DFT results

crystal & space group & case & functional & remark & result \\
\hline
Ba3As2P4O16 & C2/c & C on O's site, site 8f at 0.16 0.43 0.34 & HSE06 hybrid DFT & - & (+/2+) charge transition level above the VBM 1.63 eV; (+/2+) charge transition level below the CBM 4.54 eV; (0/+) charge transition level above the VBM 2.56 eV; (0/+) charge transition level below the CBM 3.61 eV; (−/0) charge transition level above the VBM 3.58 eV; (−/0) charge transition level below the CBM 2.58 eV \\
Ga2Mn2YC & #123 & under uniaxial strain of -2% in the [100] direction & HSE06 hybrid DFT & - & wavenumber of the lowest-lying optical phonon at the Brillouin zone centre (negative if imaginary) 136.6 cm^-1 \\
NbIr3 (111)/Al4CO4 (010) interface & - & - & r²SCAN+rVV10 & this method failed a lab check: work of separation & work of separation per unit area 2.37 J/m2 \\
CrW3 & #225 & - & r2SCAN meta-GGA & metallic, and in good metals electrons carry most of the heat & bulk/shear modulus ratio 1.97; longitudinal wave speed cL 5.42 km/s; speed of sound (transverse waves) 2.98 km/s; average elastic wave velocity vm 3.32 km/s; Debye temperature (ΘD) 402 K; κ_min 1.0 W m-1 K-1 \\
Ga4Au2Y & #62 & - & r2SCAN meta-GGA & - & first-neighbor distance r(Au–Ga) 2.59 angstrom; first-neighbor distance r(Y–Ga) 3.02 angstrom \\
K2Y2HfSe6 & C2/m & - & r²SCAN+rVV10 & - & E_f -1.91 eV/atom \\
Nb3Ta2 & #69 & - & rev-vdW-DF2 & - & electronic density of states near the Fermi level (within about 0.2 eV) 1.484 states/eV per atom \\
Ca4GeN4 & #14 & electrons in the conduction band & HSE06+SOC & - & peak thermoelectric power factor per relaxation time at 300 K 2.5 ×10¹⁰ W/(m K² s); peak thermoelectric power factor per relaxation time at 600 K 6.6 ×10¹⁰ W/(m K² s); peak thermoelectric power factor per relaxation time at 900 K 11 ×10¹⁰ W/(m K² s) \\